Simulation summary

ZrP₂S₆ in P4₂/m, tetragonal
functional: r2SCAN
magnetic moment: 0.00 μB per formula unit